Simulation summary

Compound & Symmetry & Method & ΔEf [eV per atom] \\
\hline
TiTa2Ir3 & Cmmm & DFT (r2SCAN) & -0.7 \\
RaSr2Te3 & P-3m1 & r2SCAN+rVV10 & -2.0 \\
KMnAlF6 & Pnma & r2SCAN+U & -3.4 \\
Rb2Y2PaSe6 & C2/m & r2SCAN+rVV10 & -1.9 \\
K2PaCl4F2 & C2/m & r2SCAN+rVV10 & -2.8 \\
Cs2PtTe2S & P1 & r2SCAN+rVV10 & -0.9 \\
YbNiH3 & Pm-3m & DFT (r2SCAN) & -0.5 \\
KV2S3 & Cmcm & DFT (r2SCAN) & -1.3 \\
Ga2WN4 & R-3 & r2SCAN+rVV10 & -0.5 \\
Cs3TlMn2Cl8 & P-3m1 & r2SCAN+U+rVV10 & -1.8 \\
Ba3CaP2Cl2 & Cm & r2SCAN+rVV10 & -2.0 \\
Sr4MnP4 & P4_2/nmc & r2SCAN+rVV10 & -1.1 \\